Within DFT-r2SCAN, Ir3InBa4O12 (C2/m) is found to have an Ir 5d electron count per atom (filled states) of 6.6, a centroid of the occupied Ir 5d PDOS (EF = 0) of -4.21 eV, an O 2p electron count per atom (filled states) of 5.0 and a centroid of the occupied O 2p PDOS (EF = 0) of -3.77 eV. Within r²SCAN+rVV10, Pb5Ga2Cl12 (C2/m) is found to have a Cl 3p electron count per atom (filled states) of 5.4 and a Cl 3p-band center vs. VBM (occupied states) of -3.20 eV. Within DFT-r2SCAN, VIrIn7O8 (F-43m) is found to have an In 5s electron count per atom (filled states) of 0.9, an In 5s-band center vs. VBM (occupied states) of -5.25 eV, an In 5p electron count per atom (filled states) of 1.1, an In 5p-band center vs. VBM (occupied states) of -4.18 eV, an Ir 5d electron count per atom (filled states) of 8.2 and an Ir 5d-band center vs. VBM (occupied states) of -2.41 eV. SnInSe (P-3m1) was studied in r²SCAN+rVV10, where its In 5s electron count per atom (filled states) equals 1.1, its centroid of the occupied In 5s PDOS (EF = 0) equals -6.47 eV, its In 5p electron count per atom (filled states) equals 1.6, its Sn 5s electron count per atom (filled states) equals 1.3, its centroid of the occupied Sn 5s PDOS (EF = 0) equals -8.01 eV and its Sn 5p electron count per atom (filled states) equals 2.7.